First-principles data

We ran r2SCAN meta-GGA on hexagonal Ta3SbS8 (space group P63mc, hexagonal) and found that its Bader volume averaged over Ta sites is 12.3 Å3, its Bader volume averaged over Sb sites is 20.0 Å3 and its Bader volume averaged over S sites is 26.6 Å3.
When trigonal VZnLiF6 (space group P321, trigonal) is calculated with r2SCAN+U, the Curie–Weiss temperature is 0.42 K.
When Pnma PdGe(011) on R-3m RbDyO2(0001) is calculated with r2SCAN+rVV10, the shortest film–substrate distance is 3.57 angstrom and the dipole-induced potential shift at the interface is 3.16 eV.
When rhombohedral GaIn3Te2Se2 (space group R3m, rhombohedral) is calculated with r2SCAN+D3(BJ), the ΔHf is -0.5 eV per atom.
We ran HSE06 with spin–orbit coupling on CdSiAsP (space group Cc) and found that its number density of carriers of each sign without doping at 900 K is 5.2e+14 cm^-3.
When Al on Zn's site next to P on Te's site in ZnTe (space group F-43m) is calculated with HSE06 hybrid DFT, the binding energy Eb (positive means attraction) for EF at the VBM is 0.61 eV, the binding energy Eb (positive means attraction) for EF at midgap is 0.61 eV, the binding energy Eb (positive means attraction) for EF at the CBM is 0.61 eV and the binding energy Eb (positive means attraction) for neutral pair from neutral constituents is 2.85 eV.
We ran r2SCAN meta-GGA on Na4Cd3PaO8 (space group R-3m) and found that its closest Pa–O contact distance is 2.20 angstrom, its closest Cd–O contact distance is 2.24 angstrom and its closest Na–O contact distance is 2.39 angstrom.
We ran r2SCAN+rVV10 with HSE06 band edges on a cubic TiN(100) contact on hexagonal SrIn2P2(0001) (remark: this method failed a lab check: a barrier's change between two metals on one substrate) and found that its φBn is 0.804 eV and its φBp is 0.198 eV.